Simulation summary

With MACE-MPA-0 (machine-learned potential), we obtain for trigonal PdAuNiSn2 in #156 (-0.5% biaxial strain in the (10-10) plane) a lowest zone-centre optic mode frequency (negative when imaginary) of 54.87 1/cm.